[r²SCAN+rVV10] AgGe3SbTe5 (R3m): net moment = 0.00 μB per formula unit